Calculated properties

Sc2ZrAg [P4/mmm] | G0W0 from r²SCAN | lifetime of electrons at 2 eV by G0W0 3.4 fs | inelastic mean free path of electrons at 2 eV by G0W0 0.8 nm | inelastic mean free path of electrons at 5 eV by G0W0 0.3 nm | lifetime of holes at 2 eV by G0W0 1.9 fs | inelastic mean free path of holes at 2 eV by G0W0 0.9 nm
LaY2C6 [No. 12] | G0W0 from r²SCAN | lifetime of electrons at 2 eV by G0W0 6.1 fs | inelastic mean free path of electrons at 2 eV by G0W0 2.9 nm | inelastic mean free path of electrons at 5 eV by G0W0 0.8 nm | lifetime of holes at 2 eV by G0W0 3.1 fs | inelastic mean free path of holes at 2 eV by G0W0 2.1 nm
InBi [No. 129] | G0W0 from r²SCAN | lifetime of electrons at 2 eV by G0W0 17.2 fs | inelastic mean free path of electrons at 2 eV by G0W0 16.9 nm | inelastic mean free path of electrons at 5 eV by G0W0 2.2 nm | lifetime of holes at 2 eV by G0W0 5.7 fs | inelastic mean free path of holes at 2 eV by G0W0 4.5 nm
SrHf3S6 [No. 12], start: r²SCAN | G0W0 from r²SCAN | lifetime of electrons at 2 eV by G0W0 1.6 fs | inelastic mean free path of electrons at 2 eV by G0W0 1.0 nm | inelastic mean free path of electrons at 5 eV by G0W0 0.4 nm
MgBeSi [P63/mmc] | G0W0 from r²SCAN | lifetime of electrons at 2 eV by G0W0 14.0 fs | inelastic mean free path of electrons at 2 eV by G0W0 13.4 nm | inelastic mean free path of electrons at 5 eV by G0W0 2.5 nm | lifetime of holes at 2 eV by G0W0 9.1 fs | inelastic mean free path of holes at 2 eV by G0W0 7.9 nm
Pd5InAl2 [I4/mmm] | G0W0 from r²SCAN | lifetime of electrons at 2 eV by G0W0 10.4 fs | inelastic mean free path of electrons at 2 eV by G0W0 10.5 nm | inelastic mean free path of electrons at 5 eV by G0W0 2.6 nm | lifetime of holes at 2 eV by G0W0 9.1 fs | inelastic mean free path of holes at 2 eV by G0W0 2.0 nm
SnP [I4mm] | G0W0 from r²SCAN | lifetime of electrons at 2 eV by G0W0 18.0 fs | inelastic mean free path of electrons at 2 eV by G0W0 15.6 nm | inelastic mean free path of electrons at 5 eV by G0W0 2.7 nm | lifetime of holes at 2 eV by G0W0 16.1 fs | inelastic mean free path of holes at 2 eV by G0W0 13.4 nm
Y5Si2Bi2 [No. 64] | G0W0 from r²SCAN | lifetime of electrons at 2 eV by G0W0 4.5 fs | inelastic mean free path of electrons at 2 eV by G0W0 1.3 nm | inelastic mean free path of electrons at 5 eV by G0W0 0.3 nm | lifetime of holes at 2 eV by G0W0 7.6 fs | inelastic mean free path of holes at 2 eV by G0W0 1.3 nm